r²SCAN predicts that monoclinic Zn₂RhCa₈ (space group #12) has an ε″ (interband, 3 eV) of 4.6 and an ε″ (interband, 5 eV) of 3.0.